DFT results

We ran HSE06+D3 on La4SiGeBr4 in P2/m and found that its unit cell volume is 338.2 Å³ and its number of atoms in the cell is 10.
We ran TPSS on B1 lead(II) selenide and found that its unit cell volume (Z = 4) is 238.2 Å³ and its volume per atom is 29.77 Å³.
We ran r2SCAN on AcRh2Sn in R-3m and found that its unit-cell volume (hexagonal axes) is 275.4 Å³ and its number of atoms in the cell is 12.
We ran r2SCAN on Na3NbO8 in I-42m and found that its conventional cell volume (Z = 2) is 293.0 Å³.